First-principles data

| Formula | Symmetry | System | Theory | Remark | Defect formation enthalpy with the Fermi energy at midgap [eV] |
|---|---|---|---|---|---|
| K2Te | Fm-3m | interstitial Li, in the growth that favours it most | r²SCAN+rVV10 with HSE06 band edges | further charges may be stable | 0.16 |